Simulation summary

orthorhombic VPd6Zn5 [Cmmm] by r2SCAN meta-GGA → energy above hull (E_hull) 32 meV atom⁻¹, cohesive energy 3.56 eV atom⁻¹, electronic density of states at the Fermi level N(E_F) 0.31 per eV per atom, band value of the electronic specific heat coefficient 8.6 mJ/(mol K²), mass density 9.96 g/cm^3
CaMgAuIn [Amm2] by r2SCAN meta-GGA → energy above hull (E_hull) 18 meV atom⁻¹, cohesive energy 3.03 eV atom⁻¹, electronic density of states at the Fermi level N(E_F) 0.40 per eV per atom, band value of the electronic specific heat coefficient 3.80 mJ/(mol K²), mass density 6.64 g/cm^3, spin-orbit-corrected formation energy per atom -0.639 eV atom⁻¹
tetragonal La2Ni3Ga4Al [P-4m2] by r2SCAN meta-GGA → energy above hull (E_hull) 87 meV atom⁻¹, cohesive energy 4.26 eV atom⁻¹, electronic density of states at the Fermi level N(E_F) 0.64 per eV per atom, band value of the electronic specific heat coefficient 15.1 mJ/(mol K²), mass density 7.00 g/cm^3
tetragonal MgCu2Zn [P4/mmm] by r2SCAN meta-GGA → energy above hull (E_hull) 69 meV atom⁻¹, cohesive energy 2.84 eV atom⁻¹, electronic density of states at the Fermi level N(E_F) 0.25 per eV per atom, band value of the electronic specific heat coefficient 2.32 mJ/(mol K²), mass density 6.54 g/cm^3